Simulation summary

Compound & Symmetry & Case & Method & Result & observed \\
\hline
PtS & P42/mmc & +1% uniaxial strain along [001] & GW (G0W0 from PBEsol) & calculated band gap 1.13 eV & unstrained PtS (tetragonal, B17, P42/mmc): optical gap = 0.8 eV (polycrystal) \\
ZrNbN₂ & P6̄m2 & under uniaxial strain of +1.2% in the [112̄0] direction & SCAN & density of states within about 0.2 eV of the Fermi level 0.398 states/eV per atom; mean Fermi velocity 4.182 10⁵ m/s & - \\
AuCu₃Sn₄ & P2/m & uniaxially strained by +3% along [100], zero transverse strain & vdW-DF-cx & calculated band gap 0.00 eV & - \\
YCo₂Si₂ & I4/mmm & - & PBEsol & elastic constant C33 253.3 GPa; elastic constant C44 118.4 GPa; Poisson's ratio (Hill average) 0.237; longitudinal speed of sound in a polycrystal 6.915 km/s; transverse speed of sound in a polycrystal 4.057 km/s; elastic Debye temperature 552.9 K & - \\